Simulation summary

amorphous Si57La23Ta20 oxide | DFT-r2SCAN (remark: a learned potential made the glass) | formation energy per atom -3.109 eV per atom